{"compound": "Li3OCl", "space_group": "Pm-3m", "method": "r²SCAN", "volume of the unit cell [Å³]": 57.05, "number of atoms in the cell": 5, "volume per atom [Å³]": 11.41}
{"compound": "Ca8AgPd3", "space_group": "P422", "method": "HSE", "unit cell volume [Å³]": 350.9, "number of atoms in the cell": 12}
{"compound": "Mn8Rh", "space_group": "I4/mmm", "method": "r²SCAN", "volume of the unit cell (Z = 2) [Å³]": 254.7}
{"compound": "Ba9Zn8C48", "space_group": "P-6m2", "method": "r²SCAN+rVV10", "volume of the conventional unit cell (Z = 1) [Å³]": 981.5, "volume per atom [Å³]": 15.10}
{"compound": "hexagonal Gd2O3", "space_group": "P-3m1", "method": "HSE", "conventional cell volume [Å³]": 71.10, "number of formula units Z": 1, "volume per atom [Å³]": 14.22}
{"compound": "Sr-åkermanite (Sr2MgSi2O7)", "space_group": "P-421m", "method": "SevenNet-0 (machine-learned potential)", "conventional cell volume [Å³]": 342.6, "number of formula units Z": 2, "volume per atom [Å³]": 14.27}
{"compound": "NiSO4", "space_group": "Cmcm", "method": "r²SCAN+U", "unit cell volume [Å³]": 257.0, "number of atoms in the cell": 24, "volume per atom [Å³]": 10.71}
{"compound": "Sr2RuPd3Ga4", "space_group": "P-4m2", "method": "PET-OMat-S (machine-learned potential)", "unit cell volume (Z = 1) [Å³]": 202.7}
{"compound": "FePtO3", "space_group": "R-3", "method": "r²SCAN", "remark": "not the ground state", "unit-cell volume (hexagonal axes, 30 atoms) [Å³]": 326.7, "volume per atom [Å³]": 10.89}
{"compound": "Y3ScSe6", "space_group": "R-3", "method": "r²SCAN+rVV10", "unit cell volume (hexagonal axes, 60 atoms) [Å³]": 1659, "volume per atom [Å³]": 27.65}
{"compound": "In2Ga2TeSeS2", "space_group": "Cm", "method": "LDA", "unit cell volume [Å³]": 413.9, "number of formula units Z": 2}
{"compound": "CuZr", "space_group": "Cm", "method": "GGA-PBEsol", "cell volume V (16 atoms) [Å³]": 269.9, "volume per atom [Å³]": 16.87}
{"compound": "TaAl2", "space_group": "Pnma", "method": "r²SCAN", "cell volume (Z = 4) [Å³]": 192.0}
{"compound": "In5Ga3P8", "space_group": "C2", "method": "SevenNet-l3i5 (machine-learned potential)", "unit-cell volume [Å³]": 745.0, "number of atoms in the cell": 32}
{"compound": "ScTaO4", "space_group": "Cmc21", "method": "HSE", "cell volume V (Z = 4) [Å³]": 304.0}
{"compound": "Sr2CaLaPt", "space_group": "P4/mmm", "method": "r²SCAN", "conventional cell volume [Å³]": 209.3, "number of atoms in the cell": 5}
{"compound": "Ba4Zr3Se10", "space_group": "I4/mmm", "method": "SevenNet-l3i5 (machine-learned potential)", "volume of the conventional unit cell [Å³]": 1041, "number of formula units Z": 2}
{"compound": "Ba3Sr3Se2Te4", "space_group": "C2", "method": "PET-OMat-S (machine-learned potential)", "cell volume [Å³]": 938.0, "number of formula units Z": 2}
{"compound": "Ba2SrCr3O9", "space_group": "P1", "method": "PBE+U", "volume of the unit cell [Å³]": 200.1, "number of formula units Z": 1}
{"compound": "Ti3In", "space_group": "Fmmm", "method": "vdW-DF3-opt1", "cell volume V (Z = 4) [Å³]": 280.4, "volume per atom [Å³]": 17.53}
{"compound": "Pt3S4", "space_group": "C2/m", "method": "SCAN+rVV10", "unit-cell volume [Å³]": 236.7, "number of atoms in the cell": 14}
{"compound": "CsLiZnTe2", "space_group": "I-4m2", "method": "r²SCAN", "unit cell volume [Å³]": 316.6, "number of atoms in the cell": 10}
{"compound": "Ni4IrPt5", "space_group": "P4/mmm", "method": "r²SCAN", "unit cell volume [Å³]": 134.4, "number of atoms in the cell": 10, "volume per atom [Å³]": 13.44}
{"compound": "LaPtAs", "space_group": "I41md", "method": "HSE", "conventional cell volume [Å³]": 270.7, "number of atoms in the cell": 12, "volume per atom [Å³]": 22.55}